1. In1 Pd1 Pt1 Zr1 (space group F-43m): DFT-r2SCAN mean net atomic charge of Zr from Bader analysis 1.79 e, mean net atomic charge of Pd from Bader analysis -0.82 e, mean net atomic charge of Pt from Bader analysis -1.47 e, mean net atomic charge of In from Bader analysis 0.50 e
2. La2Rh3PdIn2 (space group P3m1): DFT-r2SCAN mean net atomic charge of La from Bader analysis 1.49 e, mean net atomic charge of Rh from Bader analysis -0.92 e, mean net atomic charge of Pd from Bader analysis -0.79 e, mean net atomic charge of In from Bader analysis 0.28 e